* BaW2O6 (P-31m): r2SCAN meta-GGA cell volume V (9 atoms) 139.7 Å³
* WTiO5 (Pmc2_1, orthorhombic): PET-OMAD-S (machine-learned potential) unit cell volume (14 atoms) 221.8 Å³
* ScMn3S4 (R-3m): DFT (PBEsol) volume of the unit cell (hexagonal axes) 391.3 Å³, number of atoms in the cell 24
* MgZr4Zn (P4/mmm): PET-OMat-S (machine-learned potential) (remark: doubtful: it relaxed to a cell whose proportions differ from the given one's by over 8%) conventional cell volume (6 atoms) 131.3 Å³, volume per atom 21.88 Å³